[r2SCAN+rVV10] Cd4In8Sn4AsP15 in Cm, (10-1) surface: surface energy = 0.83 J/m²